DFT results

Q: What does r2SCAN give for Ti2Cu3Ag3 [Pmm2]?
A: The mean density of states in a window of roughly ±0.2 eV centred on EF is 0.680 states/eV per atom.

Q: What does r2SCAN+rVV10 give for BiSn4Te7 [#164]?
A: The reflectivity at 450 nm is 59 %, the reflectivity at 550 nm is 55 %, the reflectivity at 633 nm is 57 % and the reflectivity at 650 nm is 57 %.

Task: estimate the r2SCAN result for Sr2ZnIn2 [#12].
Answer: resistivity–mean free path product along the worst axis 33.6 ×10⁻¹⁶ Ω m²

Q: What does r2SCAN+rVV10 give for a ZrSeS/MoSTe van der Waals heterostructure (remark: unreliable, as it has next to no gap)?
A: The binding energy per unit area is 16.19 meV/Å^2, the vdW gap width is 3.583 angstrom and the interlayer dipole step is 0.48 eV.

Task: estimate the r2SCAN result for Li4Al2Ti5Nb4O25 [#1] (remark: without LO-TO splitting).
Answer: highest optical phonon frequency at Γ 1010 cm-1

Q: What does r2SCAN give for Na2MgNpS4 [#10]?
A: The electron effective mass me* along the b direction is 2.2 m_0 and the electron effective mass along a direction 2° from [100] is 11 m_0.

Task: estimate the HSE06 result for BaVO3 [P4/mbm].
Answer: calculated bandgap 1.79 eV

Q: What does r2SCAN give for BiRhTeO6 [#163]?
A: The ratio of bulk modulus to shear modulus is 2.32, the longitudinal sound velocity is 5.67 km/s, the shear-wave speed cs is 2.97 km/s, the mean sound velocity vm is 3.32 km/s, the Debye temp. is 419 K and the theoretical minimum κL is 1.2 W m⁻¹ K⁻¹.

Q: What does r2SCAN+U give for a (110)-oriented MnAlF5 surface [#63] (terminated by 2 F over Al, from the bulk band edges)?
A: The surface ionization potential is 7.00 eV.

Task: estimate the r2SCAN+SOC result for CuMgPt2O6 [#65].
Answer: mL(Cu) with spins along the a direction 0.014 Bohr magnetons and orbital magnetic moment of copper with spins along the b axis 0.012 Bohr magnetons

Task: estimate the PBEsol+SOC result for Sr2PtSe [#166] (lattice fixed to that of Ba2PtSe).
Answer: calculated bandgap 0.79 eV

Q: What does r2SCAN+rVV10 with HSE06 band edges give for Sn on In's site in CuMgInTe3 [Cm]?
A: The ZPL energy for hole capture by the 0 charge state is 0.84 eV, the relaxation energy for hole capture in charge state 0 is 0.20 eV, the mean phonon energy ħω for hole capture at q = 0 is 16 meV, the lower-bound Huang-Rhys factor for capture of a hole by the defect with charge 0 is 12.1, the ΔEb (classical, nonradiative hole capture, q = 0) is 0.51 eV and the luminescence peak if a centre of charge 0 captures a hole radiatively is 0.64 eV.